Computed values

compound & space group & theory & result \\
\hline
Zr$_2$CrPt & P4/mmm, no. 123 & r2SCAN meta-GGA & site moments (Zr) -0.25 μB; site moments (Cr) 1.45 μB \\
Tl$_2$IrBr$_2$F$_4$ & C2/m, no. 12 & r2SCAN+rVV10 & site moments (Ir) 0.51 μB; site moments (F) 0.06 μB \\
Ca$_2$SnMoO$_6$ & P2$_1$/c, no. 14 & r2SCAN meta-GGA & site moments (Mo) 1.07 μB \\
Hf3RuAl3Si2 & P-62m & r2SCAN meta-GGA & site moments (Hf) 0.05 μB \\
LiCuNpO$_4$ & Imma, no. 74 & r2SCAN+U & site moments (Cu) -0.07 μB; site moments (Np) 0.95 μB \\
CsRb$_2$NpF$_6$ & C2/m, no. 12 & r2SCAN meta-GGA & site moments (Np) 3.43 μB \\
Mg$_2$FeTa$_2$O$_8$ & C2/c, no. 15 & r2SCAN+U & site moments (Fe) 3.44 μB \\
Ag$_3$IrBr$_7$ & Cm, no. 8 & r2SCAN+rVV10 & site moments (Ir) 0.12 μB \\
BaEu(CN$_2$)Br$_2$ & Cm, no. 8 & r2SCAN meta-GGA & site moments (Eu) 6.80 μB \\
NiRhPd$_6$ & P4/mmm, no. 123 & r2SCAN meta-GGA & site moments (Ni) 1.11 μB; site moments (Rh) 1.19 μB \\
Li2SrVCl6 & R3 & r2SCAN+U & site moments (V) 2.52 μB \\
Rb$_3$ScCr$_2$S$_6$ & C2/m, no. 12 & r2SCAN meta-GGA & site moments (Cr) 2.85 μB \\
FePt$_2$Cu & Pmmm, no. 47 & r2SCAN meta-GGA & site moments (Fe) 3.42 μB; site moments (Pt) 0.33 μB; site moments (Cu) 0.06 μB \\
Ni$_6$PtSb & Fm-3m, no. 225 & r2SCAN meta-GGA & site moments (Ni) 0.61 μB; site moments (Pt) 0.27 μB \\
Co5Ga & C2/m & r2SCAN meta-GGA & site moments (Ga) -0.05 μB \\
Ni$_6$SbAs & P4/mmm, no. 123 & r2SCAN meta-GGA & site moments (As) 0.03 μB \\
Fr$_2$NaYbAt$_6$ & Fm-3m, no. 225 & r2SCAN+rVV10 & site moments (Yb) 0.56 μB; site moments (At) 0.03 μB \\
Ag$_5$MnTe$_6$ & C2/m, no. 12 & r2SCAN+rVV10 & site moments (Mn) 4.00 μB \\
TiMnCoPt & Pmmm & r2SCAN meta-GGA & site moments (Ti) -0.71 μB; site moments (Mn) 3.55 μB; site moments (Co) 1.55 μB; site moments (Pt) 0.10 μB \\
Li$_2$GdScF$_8$ & I-4, no. 82 & r2SCAN meta-GGA & site moments (Gd) 6.86 μB \\
Eu2MgNbO6 & P21/c & r2SCAN meta-GGA & site moments (Eu) 6.33 μB \\
BaCaMg & P4/nmm, no. 129 & r2SCAN meta-GGA & site moments (Ba) 0.09 μB; site moments (Ca) 0.08 μB; site moments (Mg) 0.04 μB \\
PuI$_2$ & P6$_3$mc, no. 186 & r2SCAN+rVV10 & site moments (Pu) 5.42 μB \\
Ca$_2$V(HPO$_4$)$_2$(PO$_4$)·H$_2$O & C2/c, no. 15 & r2SCAN+U & site moments (V) 1.55 μB \\
AcCoPH & P4/nmm, no. 129 & r2SCAN meta-GGA & site moments (Co) 0.80 μB \\
FePd4Au3 & P4/mmm & r2SCAN meta-GGA & site moments (Fe) 3.57 μB; site moments (Pd) 0.17 μB \\
Mg$_7$NiSi$_4$O$_{16}$ & P-1, no. 2 & r2SCAN+U & site moments (Ni) 1.70 μB \\
Fr$_3$Mn$_2$O$_8$ & R-3m, no. 166 & r2SCAN+U & site moments (Mn) 0.49 μB \\
MnTeSe$_4$ & C2/m, no. 12 & r2SCAN+rVV10 & site moments (Mn) 3.42 μB; site moments (Te) 0.03 μB \\
Sc9In2Ga & P4/mmm & r2SCAN meta-GGA & site moments (In) -0.07 μB; site moments (Ga) -0.09 μB \\
Sr$_3$Y$_2$BiCu$_3$FeO$_{12}$ & Amm2, no. 38 & r2SCAN+U & site moments (Fe) 3.71 μB \\
ZrCo$_4$Al & F-43m, no. 216 & r2SCAN meta-GGA & site moments (Zr) -0.34 μB; site moments (Co) 1.59 μB \\